[DFT (r2SCAN)] CsFe2S3 (Cmcm), Fe 2p core level, reference: LaFePO, in space group 129: core-level binding energy shift due to initial-state effects = 0.51 eV
[DFT (r2SCAN)] PbSnTe2 (#123), Sn 3d, reference: white tin, in space group 141: core-level binding energy shift due to initial-state effects = 0.63 eV
[DFT (r2SCAN)] LaNiIrO6 (#149), La 3d, reference: fcc lanthanum, in space group 225: core-level binding energy shift due to initial-state effects = -2.25 eV, final-state screening contribution to the chemical shift = 2.47 eV